| Crystal | Space group | System | Method | Remark | Result |
|---|---|---|---|---|---|
| Mg₃₀CoHfO₃₂ | P4/mmm | - | r2SCAN+U | - | opposite-spin valence band edge below the VBM 1.79 eV; E_CBM(opposite spin) − E_CBM 0.07 eV |
| La₂Cu₂As₃O | P2₁/m | - | r²SCAN | - | calculated energy gap 0.0 eV |
| HfGa₂ on Si(110) | - | - | r2SCAN with HSE06 band edges | this method failed its lab check | Schottky barrier to the conduction band 0.34 eV; Schottky barrier to the valence band 0.78 eV |
| ferroelectric barium monoaluminate | - | at a temperature of 300 K | r²SCAN | - | κ_ph 1.4 W/mK; isotopically pure lattice thermal conductivity 1.4 W/mK; lattice thermal conductivity at a grain size of 100 nm 1.4 W/mK; phonon thermal diffusivity D_ph 0.71 mm²/s; constant-volume heat capacity 1.97 MJ/(m³ K); specific-heat-weighted anharmonic phonon linewidth in percent of frequency 5.6 |